Computed values

## celsian-type Al2BaGe2O8, antimony atom occupying a germanium lattice site, frac. coords [0.08, 0.37, 0.52], Wyckoff symbol 8f
r2SCAN with HSE06 band edges results
zero-phonon line energy E_ZPL for capture of a hole by the defect with charge 0: 3.73 eV
relaxation energy for hole capture in charge state 0: 1.93 eV
average phonon energy for hole capture in charge state 0: 53 meV
classical hole capture barrier from the configuration coordinate diagram (initial charge 0): 0.42 eV
peak emission energy Eem for hole capture at charge 0 (if radiative): 1.80 eV
emission FWHM at 300 K for hole capture in charge state 0: 0.86 eV

## DyOF (R-3m), O vacancy
r2SCAN with HSE06 band edges results
remark: further charges may be stable
zero-phonon line energy E_ZPL for capture of a hole by the defect with charge +1: 4.22 eV
average phonon energy for hole capture in charge state +1: 38 meV
peak emission energy Eem for hole capture at charge +1 (if radiative): 2.57 eV

## monoclinic GaO4V (C2/m, monoclinic), silicon atom occupying a gallium lattice site
r2SCAN with HSE06 band edges results
remark: further charges may be stable
zero-phonon line energy E_ZPL for capture of a hole by the defect with charge 0: 2.98 eV
relaxation energy for hole capture in charge state 0: 0.78 eV
average phonon energy for hole capture in charge state 0: 86 meV
lower bound on the electron–phonon coupling strength (Huang–Rhys S) for hole capture at defect charge 0: 9.0
classical hole capture barrier from the configuration coordinate diagram (initial charge 0): 1.55 eV
peak emission energy Eem for hole capture at charge 0 (if radiative): 2.20 eV

## Pb2(SO4)F2 (C2/c), interstitial F
r2SCAN with HSE06 band edges results
remark: further charges may be stable
no-phonon line energy for electron trapping by the defect in charge state 0: 4.12 eV
Franck–Condon relaxation energy on electron trapping by the 0 charge state: 1.89 eV
average phonon energy for electron capture in charge state 0: 73 meV
classical nonradiative multiphonon (NMP) barrier for electron capture in charge state 0: 0.65 eV
emission maximum assuming radiative electron capture by a center of charge 0: 2.23 eV
PL FWHM (300 K, electron capture, initial charge 0): 0.93 eV

## sinoite (N2OSi2), ruthenium atom occupying a silicon lattice site
HSE06 results
zero-phonon line energy E_ZPL for capture of a hole by the defect with charge -1: 3.53 eV
relaxation energy for hole capture in charge state -1: 1.16 eV
average phonon energy for hole capture in charge state -1: 80 meV
lower bound on the electron–phonon coupling strength (Huang–Rhys S) for hole capture at defect charge -1: 14.5
classical hole capture barrier from the configuration coordinate diagram (initial charge -1): 1.22 eV
peak emission energy Eem for hole capture at charge -1 (if radiative): 2.37 eV

## La2Pd2O5 (P42/m), interstitial Pd
r2SCAN with HSE06 band edges results
remark: further charges may be stable
no-phonon line energy for electron trapping by the defect in charge state +2: 1.71 eV
Franck–Condon relaxation energy on electron trapping by the +2 charge state: 0.24 eV
average phonon energy for electron capture in charge state +2: 37 meV
emission maximum assuming radiative electron capture by a center of charge +2: 1.46 eV

## Suzuki-type CdCl8Na6, cadmium-on-sodium antisite
r2SCAN with HSE06 band edges results
zero-phonon line energy E_ZPL for capture of a hole by the defect with charge 0: 4.43 eV
relaxation energy for hole capture in charge state 0: 1.57 eV
average phonon energy for hole capture in charge state 0: 23 meV
lower bound on the electron–phonon coupling strength (Huang–Rhys S) for hole capture at defect charge 0: 67.2
classical hole capture barrier from the configuration coordinate diagram (initial charge 0): 1.29 eV
peak emission energy Eem for hole capture at charge 0 (if radiative): 2.85 eV

## monoclinic Bi2CuO6Sb (P21/c, monoclinic), antimony-on-bismuth antisite
r2SCAN with HSE06 band edges results
no-phonon line energy for electron trapping by the defect in charge state +1: 2.12 eV
Franck–Condon relaxation energy on electron trapping by the +1 charge state: 0.45 eV
average phonon energy for electron capture in charge state +1: 45 meV
lower bound to the Huang-Rhys S factor for electron capture at a centre in charge state +1: 10.0
classical nonradiative multiphonon (NMP) barrier for electron capture in charge state +1: 1.54 eV
emission maximum assuming radiative electron capture by a center of charge +1: 1.67 eV

## HfOS (P213), S on O's site
r2SCAN with HSE06 band edges results
remark: further charges may be stable
no-phonon line energy for electron trapping by the defect in charge state +1: 3.17 eV
Franck–Condon relaxation energy on electron trapping by the +1 charge state: 0.41 eV
average phonon energy for electron capture in charge state +1: 34 meV
emission maximum assuming radiative electron capture by a center of charge +1: 2.76 eV

## monoclinic Cu3InTe4Ti (P21/m, monoclinic), missing titanium atom
r2SCAN+rVV10 with HSE06 band edges results
remark: further charges may be stable; By its imaginary polar vibration the perfect crystal would distort at 0 K, and these numbers are for the undistorted form
no-phonon line energy for electron trapping by the defect in charge state 0: 0.59 eV
Franck–Condon relaxation energy on electron trapping by the 0 charge state: 0.38 eV
average phonon energy for electron capture in charge state 0: 9 meV
lower bound to the Huang-Rhys S factor for electron capture at a centre in charge state 0: 41.4
classical nonradiative multiphonon (NMP) barrier for electron capture in charge state 0: 0.03 eV

## monoclinic BaO8P2Si (C2/m, monoclinic), chlorine atom occupying an oxygen lattice site, 4i position, fractional coordinates 0.32, 0, 0.88
r2SCAN with HSE06 band edges results
zero-phonon line energy E_ZPL for capture of a hole by the defect with charge -1: 3.96 eV
relaxation energy for hole capture in charge state -1: 1.86 eV
average phonon energy for hole capture in charge state -1: 66 meV
lower bound on the electron–phonon coupling strength (Huang–Rhys S) for hole capture at defect charge -1: 28.2
classical hole capture barrier from the configuration coordinate diagram (initial charge -1): 0.59 eV
peak emission energy Eem for hole capture at charge -1 (if radiative): 2.10 eV

## tetragonal AsOYZn (P4/nmm, tetragonal), oxygen-on-arsenic antisite
r2SCAN with HSE06 band edges results
zero-phonon line energy E_ZPL for capture of a hole by the defect with charge 0: 1.15 eV
relaxation energy for hole capture in charge state 0: 0.93 eV